First-principles data

According to DFT (r2SCAN), rhombohedral Co2CuAl4 in R-3m has a unit-cell volume (hexagonal axes, Z = 3) of 271.3 Å³.

According to PET-OMAD-S (machine-learned potential), tetragonal CsRbTe in P42/mmc has a unit cell volume (Z = 2) of 321.0 Å³.